lanthanum vanadium germanide (La2V2Ge3) in Immm, No. 71 by r2SCAN → E_form -0.62 eV per atom
sodium beryllium oxide (Na4Be3O5) in C2/c, No. 15 by r2SCAN → E_form -2.21 eV per atom
Zr4SiC2S in P-6m2 by r2SCAN → E_form -1.18 eV per atom
intermetallic WFe4Pt5 in P4/mmm, No. 123 by r2SCAN → E_form -0.31 eV per atom
strontium palladium phosphide (Sr8Pd2P) in C2/m, No. 12 by r2SCAN+rVV10 → E_form -0.43 eV per atom
PdN4H12I8 in P2_1/m, No. 11 by r2SCAN+rVV10 → E_form -0.34 eV per atom
LiBaNb2O6F in I-4m2 by r2SCAN → E_form -3.08 eV per atom
Mg0.75Mn0.25Se in F-43m, No. 216, random-alloy phase by r2SCAN+rVV10 → E_form -1.31 eV per atom
NaCl-type AmS by r2SCAN → E_form -2.26 eV per atom
sodium palladium carbide (Na2PdC2) in P-3m1, No. 164 by r2SCAN+rVV10 → E_form 0.00 eV per atom
rhombohedral Sb2Te3 in R-3m, No. 166 by PBEsol → E_form -0.12 eV per atom; vs expt.: formation enthalpy -56.5 kJ/mol (rhombohedral, 298 K)
Sr2TlInBr5Cl in P1, No. 1 by r2SCAN+SOC → E_form -1.90 eV per atom